Computed values

## ScZrMnAl$_{2}$Si (space group Cmc2$_{1}$)
r²SCAN results
unit cell volume (24 atoms): 402.0 Å³

## AgAlSe2 (space group P42/m)
WC results
unit cell volume (8 atoms): 224.9 Å³

## mercury zinc sulfide (HgZnS$_{2}$) (space group P3m1)
vdW-DF3-opt1 results
unit cell volume: 179.2 Å³
number of formula units Z: 2

## GaOCl (space group Pca2$_{1}$)
HSE06+D3 results
unit cell volume: 235.1 Å³
number of atoms in the cell: 12